Simulation summary

compound; symmetry; method; result
TiIrSi; Pnma; DFT-r2SCAN; "unit cell volume 173.5 Å³; number of formula units Z 4"
Rb2KInBr4; P2/m; WC; "unit cell volume 302.8 Å³; number of atoms in the cell 8"